Formula	Space group	System	Theory	Remark	Result	experiment
Ba2TbWO6	Fm-3m	-	r2SCAN	4f moments left out; the magnetic order is undecided	largest atomic moment 0.24 μB; magnetisation 0.00 T; lead of parallel spins over the best other order -1 meV per magnetic atom	-
LiYI4	P2/m	nanosheet, 1-layer	LDA	-	surface ionization energy 6.40 eV	-
Ca4PtCu	C2/c	-	r2SCAN	-	field gradient Vzz (Cu) 1.69 ×10²¹ V/m²; field gradient's asymmetry (Cu) 0.04; quadrupole coupling size (Cu) 8.98 MHz; highest NQR line (Cu) 4.49 MHz	-
Sn2PbSi5	Cm	-	PET-MAD-S 1.6 (machine-learned potential)	-	energy of formation 0.20 eV/atom	-
SrCu2GeS4	C2	-	r2SCAN	-	isochoric specific heat at 298 K 0.438 J/(g K)	-
Ca5Ta4O15	P-3c1	-	r2SCAN	-	computed least direct gap with spin-orbit coupling 4.20 eV	-
PtSe2 (platinum diselenide)	Pa-3	-	SCAN	doubtful: it includes the strain energy of another functional's geometry	energy relative to the P21/c structure 123.2 meV/atom	-
Mo2AlGe3	P1	-	r2SCAN	-	states at the Fermi level per eV per atom of its element (Mo 4d) 0.78; states at the Fermi level per eV per atom of its element (Al 3p) 0.043; states at the Fermi level per eV per atom of its element (Ge 4s) 0.010; states at the Fermi level per eV per atom of its element (Ge 4p) 0.046	-
Mg4PtPdGe2	P-6m2	(11-20) surface, 8.8 Å film	MS-B86bl	-	density of states within about 0.2 eV of the Fermi level 0.214 states/eV per atom	-
InPO4 (indium phosphate)	Pnma	-	r²SCAN shifted to the HSE06 gap	-	refractive index at long wavelengths 1.70; electronic permittivity 2.88; refractive index at 589 nm 1.71; birefringence at long wavelengths 0.034; birefringence at 589 nm 0.035; Abbe number 62	InPO4 (orthorhombic, Cmcm): refractive index = 1.608 (least principal value)
As2TeSe2	R-3m	-	r²SCAN+rVV10	-	shear modulus 25.0 GPa; Young's modulus 62.0 GPa; Poisson ratio 0.24; density 5.87 g/cm³; hydrostatic bulk modulus 34.4 GPa; universal anisotropy index 1.6	-
Ca3LaCr2Ti2O12	P1	-	r²SCAN+U	-	electrons per atom (filled shells, Ti 3d) 1.9; band centre from the valence band top (filled shells, Ti 3d) -4.03 eV; electrons per atom (filled shells, O 2p) 5.0; band centre from the valence band top (filled shells, O 2p) -3.10 eV	-
ordered Sr0.5Ca0.5Bi2O4	Cm	+1.2% (100) biaxial strain	PET-OMAD-S+D3(BJ) (machine-learned potential)	-	lowest optical phonon at the zone centre (negative if imaginary) 34.44 cm⁻¹	-
BaEr2ZnO5	Pnma	-	r²SCAN0	-	static permittivity 16.9	static permittivity = 16.3 (ceramic, at 9.9 GHz)
K2HoYSe4	P2/m	-	r²SCAN+rVV10	4f levels left out	energy above hull 0.0 meV/atom; density 4.75 g/cm³	-
LiNbO3-type zinc metastannate	R3c	-	HSE06	-	computed least direct gap 3.20 eV; computed band gap with spin-orbit coupling 3.19 eV; density 6.87 g/cm³; energy above competing phases 42 meV/atom	band gap = 3.4 eV